Compound; Symmetry; Method; Plasma frequency ωp [eV]; rms Fermi velocity ⟨v_F²⟩^(1/2) [×10⁵ m/s]; ρ·λ [×10⁻¹⁶ Ω m²]; Minimum plasma energy ħω_p [eV]; Largest principal plasma frequency [eV]; ρλ along the most favorable axis [×10⁻¹⁶ Ω m²]
MgNi14Ir; Amm2, No. 38; DFT (r2SCAN); 4.16; 2.55; 9.57; 3.82; 4.41; 8.19